Simulation summary

Q: What does r2SCAN give for Pd5Te7 (C2/m)?
A: The net moment is 0.00 μB/formula unit.

Q: What does r2SCAN give for PdAsSe (P2_13)?
A: The magnetic moment is 0.00 μB per formula unit.

Q: What does r²SCAN+rVV10 give for PbSiAs2 (I-42d)?
A: The magnetic moment is 0.00 μB/formula unit.

Q: What does r2SCAN give for Cu8AlGe (P2_1)?
A: The total magnetic moment per formula unit is 0.00 μB.

Q: What does r2SCAN give for Y4Ni3Zn (Pmm2)?
A: The net magnetic moment is 0.00 μB per formula unit.

Q: What does revTPSS give for MnCo2Sn (Fm-3m)?
A: The total spin moment is 5.04 μB per formula unit.

Q: What does HSE06 give for CuTaO3 (C2/m)?
A: The magnetic moment per formula unit is 0.00 μB.

Q: What does r2SCAN give for SmNiGa4 (Cmcm) (remark: 4f moments left out)?
A: The magnetic moment is 0.00 μB/formula unit.